Calculated properties

At the MACE-MPA-0 (machine-learned potential) level, Ti3GeN2 [P63/mmc] shows an incompressibility of 203 GPa. At the rVV10 level, TaMoS3Te [P3m1] (+2% equibiaxial strain in (0001)) shows a lowest zone-center optical phonon frequency (negative if imaginary) of 21.84 cm⁻¹. At the r²SCAN+rVV10 level, Y2GeAt2 [R-3m] shows an effective mass of electrons in the (001) plane of 0.27 m0 and an electron effective mass along the c axis of 7.7 m0. According to SCAN, MgY3N [Pm-3m] (remark: doubtful: the average over energy may be far from the value at the Fermi level itself, and can even change the other way) has an electronic density of states near the Fermi level (within about 0.2 eV) of 1.034 states/eV per atom. According to r2SCAN, ScCo3B2 [P6/mmm] has an ε′(633 nm) of -2.2 and an ε_2 at 633 nm of 20. According to r²SCAN+rVV10, MgHgSi2As4 [I-42m] (remark: with most of the surface rearranged) has a weighted surface energy of the Wulff shape of 0.65 J/m2, an area fraction of the dominant facet family in the Wulff shape of 47 %, a flatness of the equilibrium crystal shape of 1, an elongation of the Wulff shape of 1.04, a Wulff shape sphericity Ψ of 0.96 and an energy of formation of a 5 nm nanocrystal of -0.023 eV per atom. At the r2SCAN level, Sr2Pd3AuSb4 [P-4m2] shows a Fermi-level DOS including spin-orbit effects of 0.36 per eV per atom. At the r²SCAN+SOC level, V6FePd [Pm-3] shows a Fe orbital moment for magnetization along the a axis of 0.031 μ_B. At the r2SCAN level, Lu14Si14O47 [P1] shows a density of 6.19 g cm⁻³, an energy above the lowest-energy combination of other phases of 37 meV atom⁻¹ and a cohesive energy of 6.84 eV per atom. At the SevenNet-0+D3(BJ) (machine-learned potential) level, HfZr3Se12 [Cm] (ε_[010] = -3%, uniaxial) shows a volume of 22.2 Å³/atom. At the r2SCAN level, YIn7 [Fm-3m] shows a L* (CIELAB colour) of 92, a CIELAB red-green coordinate a* of 0.00, a colour coordinate b* of 2 and a CIELAB chroma C* of 2. At the r²SCAN shifted to the HSE06 gap level, LiEuAs2O7 [P1] shows a refractive index n (λ → ∞) of 1.66, a high-frequency dielectric constant of 2.75, a refractive index at 589 nm of 1.68, a long-wavelength Δn of 0.044, a double refraction for 589 nm light of 0.049 and an Abbe no. of 43.